DFT (r2SCAN) run on FeNiRhGa (F-43m) finished: volume of the unit cell (16 atoms) = 202.4 Å³, volume per atom = 12.65 Å³
DFT (PBEsol) run on InGaAl6P6As2 (Cm) finished: unit-cell volume = 690.4 Å³, number of formula units Z = 2
r2SCAN+rVV10 run on Ca2InN (Cmcm) finished: cell volume (Z = 4) = 346.6 Å³
DFT (r2SCAN) run on Hf4NbC4 (I4/m) finished: cell volume V (Z = 2) = 243.9 Å³
DFT (PBEsol) run on Cd3SnPb2As3Sb3 (Cm) finished: cell volume (24 atoms) = 761.7 Å³, volume per atom = 31.74 Å³
DFT (PBEsol) run on Sc8Zr2LiZn (I4/mmm) finished: unit cell volume (Z = 2) = 521.4 Å³, volume per atom = 21.72 Å³
r2SCAN+rVV10 run on NiZnAsBr (I4/mmm) finished: unit cell volume (16 atoms) = 358.1 Å³
GFN1-xTB (tight binding) run on Ag5BrI4 (I4/mmm) finished: cell volume = 564.1 Å³, number of atoms in the cell = 20
r2SCAN+rVV10 run on strontium oxyorthosilicate (P4/ncc) finished: unit-cell volume (36 atoms) = 510.5 Å³
DFT (r2SCAN) run on TlInCr2O8·2H2O (C2/m) finished: volume of the unit cell (36 atoms) = 442.1 Å³
SevenNet-l3i5 (machine-learned potential) run on violarite (FeNi2S4) (Fd-3m) finished: unit-cell volume (56 atoms) = 824.4 Å³
DFT (r2SCAN) run on Sc2HfSi (P63/mmc) finished: cell volume (8 atoms) = 163.5 Å³
DFT (r2SCAN) run on Sr2InSbO6 (P21/c) finished: unit cell volume = 267.8 Å³, number of atoms in the cell = 20, volume per atom = 13.39 Å³
r2SCAN+SOC run on Y6Pd2LiZn3 (I4mm) finished: volume of the unit cell = 539.9 Å³, number of atoms in the cell = 24
DFT (r2SCAN) run on barium hexafluoronickelate(IV) (R-3m) finished: conventional cell volume (hexagonal axes) = 323.8 Å³, number of formula units Z = 3
DFT (PBEsol) run on YPb2 (Cmcm) finished: unit cell volume (12 atoms) = 329.8 Å³